{"compound": "SnAg₂TeS₂", "space_group": "Cmc2₁, orthorhombic", "method": "r²SCAN+rVV10 shifted to the HSE06 gap", "index of refraction along a at a wavelength of 589 nm": 3.30, "refractive index along the b axis at 589 nm": 3.28, "index of refraction for c-polarized light (589 nm)": 3.20}
{"compound": "Ti₂Cr₂LaCa₃O₁₂", "space_group": "P1, triclinic", "method": "r²SCAN+U shifted to the HSE06 gap", "n (λ = 589 nm, E at 42° to c)": 1.05, "n (λ = 589 nm, E at 48° to c)": 1.40, "n(589 nm) at 44° from the a axis": 2.28}
{"compound": "PtRb₂I₄Br₂", "space_group": "I4/mmm, tetragonal", "method": "r²SCAN+rVV10 shifted to the HSE06 gap", "no(589 nm)": 3.09, "index of refraction for c-polarized light (589 nm)": 2.56}
{"compound": "Sn₂Na₂CsCl₇", "space_group": "Imm2, orthorhombic", "method": "r²SCAN+rVV10 shifted to the HSE06 gap", "index of refraction along a at a wavelength of 589 nm": 2.51, "refractive index along the b axis at 589 nm": 2.12, "index of refraction for c-polarized light (589 nm)": 2.25}